Calculated properties

rhombohedral Hg5Se4Te (space group No. 160) (-1.2% uniaxial deformation along [0001]) was studied in PBEsol, where its wavenumber of the lowest-lying optical phonon at the Brillouin zone centre (negative if imaginary) equals 15.32 cm^-1.
tetragonal PbTe3 (space group No. 123) was studied in LDA, where its wavenumber of the lowest-lying optical phonon at the Brillouin zone centre (negative if imaginary) equals 34.67 cm^-1.
Within PET-OMat-S (machine-learned potential), ScRhNiIn (space group F-43m) is found to have a wavenumber of the lowest-lying optical phonon at the Brillouin zone centre (negative if imaginary) of 125.9 cm^-1.
Within PET-OMAD-S (machine-learned potential), rhombohedral YIn3GaN5 (space group No. 160) is found to have a wavenumber of the lowest-lying optical phonon at the Brillouin zone centre (negative if imaginary) of 40.52 cm^-1.
Within r²SCAN, cubic TaCo2In (space group No. 225) is found to have a wavenumber of the lowest-lying optical phonon at the Brillouin zone centre (negative if imaginary) of 159.9 cm^-1.
Within PBEsol, hexagonal ZrAl2 (space group No. 191) (-1.5% uniaxial deformation along [1-100]) is found to have a wavenumber of the lowest-lying optical phonon at the Brillouin zone centre (negative if imaginary) of 140.4 cm^-1.
rhombohedral ScAs3S6 (space group No. 160) (constrained to the ScAs3Se6 lattice) was studied in r2SCAN+D3(BJ), where its wavenumber of the lowest-lying optical phonon at the Brillouin zone centre (negative if imaginary) equals -130.3 cm^-1.
Within HSE06+D3, monoclinic AlSBr (space group No. 12) is found to have a wavenumber of the lowest-lying optical phonon at the Brillouin zone centre (negative if imaginary) of 42.25 cm^-1.
tetragonal Sn2PbSi (space group No. 122) was studied in MACE-MPA-0 (machine-learned potential), where its wavenumber of the lowest-lying optical phonon at the Brillouin zone centre (negative if imaginary) equals 24.44 cm^-1.
Within PBEsol, rhombohedral SrAu2Zn (space group No. 166) (constrained to the SrRh2Zn lattice) is found to have a wavenumber of the lowest-lying optical phonon at the Brillouin zone centre (negative if imaginary) of 72.36 cm^-1, a ρph(300 K) in the ab plane of 8.489 micro-ohm cm, a phonon-induced electrical resistivity in the c direction at 300 K of 33.56 micro-ohm cm, an electron-phonon coupling constant λ of 0.368 and a mean free path le of conduction electrons at 300 K of 11.67 nm.
tetragonal Li2LaGaO4 (space group No. 121) was studied in r2SCAN+D3(BJ)-ATM, where its wavenumber of the lowest-lying optical phonon at the Brillouin zone centre (negative if imaginary) equals 168.7 cm^-1, its average ε∞ equals 3.765, its long-wavelength index of refraction (isotropic average) equals 1.940 and its birefringence (ne − no) equals 0.016.
Within r²SCAN, Co6ZnGaSn4 (space group P6/mmm) (remark: doubtful) is found to have a wavenumber of the lowest-lying optical phonon at the Brillouin zone centre (negative if imaginary) of 71.95 cm^-1.
tetragonal Sr2Ti2Sb2OF2 (space group No. 139) (under biaxial strain of +2.25% in the (001) plane) was studied in r²SCAN, where its wavenumber of the lowest-lying optical phonon at the Brillouin zone centre (negative if imaginary) equals 74.75 cm^-1.
CaAgAs (space group P63mc) was studied in PBEsol, where its wavenumber of the lowest-lying optical phonon at the Brillouin zone centre (negative if imaginary) equals 68.69 cm^-1.
rhombohedral Fe2Ni2Ga (space group No. 166) was studied in r²SCAN, where its wavenumber of the lowest-lying optical phonon at the Brillouin zone centre (negative if imaginary) equals 176.1 cm^-1.
ScY2P (space group R-3m) was studied in MACE-MPA-0 (machine-learned potential), where its wavenumber of the lowest-lying optical phonon at the Brillouin zone centre (negative if imaginary) equals 69.57 cm^-1.
monoclinic Na2Li2TiO4 (space group No. 12) (constrained to the Na2Li2HfO4 lattice) was studied in r²SCAN, where its wavenumber of the lowest-lying optical phonon at the Brillouin zone centre (negative if imaginary) equals -237.3 cm^-1, its average ε∞ equals 3.423 and its long-wavelength index of refraction (isotropic average) equals 1.850.
tetragonal LiHg2AlSe4 (space group No. 82) was studied in PBEsol, where its wavenumber of the lowest-lying optical phonon at the Brillouin zone centre (negative if imaginary) equals 29.09 cm^-1.
trigonal Zr2SSe2Te (space group No. 156) (constrained to the Sn2SSe2Te lattice) was studied in rVV10, where its wavenumber of the lowest-lying optical phonon at the Brillouin zone centre (negative if imaginary) equals 23.48 cm^-1.
trigonal Cd3HgSTe3 (space group No. 156) ([11-20] axis strained by -1.5%, remaining dimensions unchanged) was studied in PBEsol, where its wavenumber of the lowest-lying optical phonon at the Brillouin zone centre (negative if imaginary) equals 18.66 cm^-1.
Within HSE06, monoclinic NaHS (space group No. 11) is found to have a wavenumber of the lowest-lying optical phonon at the Brillouin zone centre (negative if imaginary) of 81.29 cm^-1.
tetragonal Ga4AlAs5 (space group No. 82) (under biaxial strain of +1% in the (001) plane) was studied in GFN1-xTB (tight binding), where its wavenumber of the lowest-lying optical phonon at the Brillouin zone centre (negative if imaginary) equals 73.30 cm^-1.
tetragonal BaPb2MgO (space group No. 123) was studied in LDA, where its wavenumber of the lowest-lying optical phonon at the Brillouin zone centre (negative if imaginary) equals -89.14 cm^-1.
orthorhombic Cs2PdH3Cl (space group No. 38) was studied in AM05, where its wavenumber of the lowest-lying optical phonon at the Brillouin zone centre (negative if imaginary) equals 45.83 cm^-1.